{"compound": "Sc2PtCu", "space_group": "P4/mmm", "method": "r²SCAN", "reflectance at 450 nm [%]": 26, "reflectance at 550 nm [%]": 46, "reflectance at 633 nm [%]": 58, "reflectance at 650 nm [%]": 59}
{"compound": "Ba₂PdCu₃Ge₄", "space_group": "P4̄m2, no. 115", "method": "r²SCAN", "reflectance at 450 nm [%]": 34, "reflectance at 550 nm [%]": 55, "reflectance at 633 nm [%]": 62, "reflectance at 650 nm [%]": 62}
{"compound": "BaRuAl₄", "space_group": "Pmma, no. 51", "method": "r²SCAN", "reflectance at 450 nm [%]": 45, "reflectance at 550 nm [%]": 43, "reflectance at 633 nm [%]": 44, "reflectance at 650 nm [%]": 44}
{"compound": "Sr₄Ir₂Ga₃", "space_group": "C2/m, no. 12", "method": "r²SCAN", "reflectance at 450 nm [%]": 41, "reflectance at 550 nm [%]": 46, "reflectance at 633 nm [%]": 52, "reflectance at 650 nm [%]": 53}
{"compound": "BaPtP", "space_group": "P-6m2", "method": "r²SCAN", "reflectance at 450 nm [%]": 35, "reflectance at 550 nm [%]": 58, "reflectance at 633 nm [%]": 57, "reflectance at 650 nm [%]": 57}
{"compound": "Mg7Ag5In", "space_group": "Imm2", "method": "r²SCAN", "reflectance at 450 nm [%]": 82, "reflectance at 550 nm [%]": 85, "reflectance at 633 nm [%]": 83, "reflectance at 650 nm [%]": 83}
{"compound": "RbPbBi", "space_group": "Imm2, no. 44", "method": "r²SCAN+rVV10", "reflectance at 450 nm [%]": 68, "reflectance at 550 nm [%]": 72, "reflectance at 633 nm [%]": 74, "reflectance at 650 nm [%]": 74}
{"compound": "Mg₂Pd₄Au₃", "space_group": "C2/m, no. 12", "method": "r²SCAN", "reflectance at 450 nm [%]": 53, "reflectance at 550 nm [%]": 57, "reflectance at 633 nm [%]": 61, "reflectance at 650 nm [%]": 61}